Simulation summary

Calculations on MnSc2O in No. 160 with HSE06 yield a lowest optical phonon at the zone centre (negative if imaginary) of 121.3 cm⁻¹.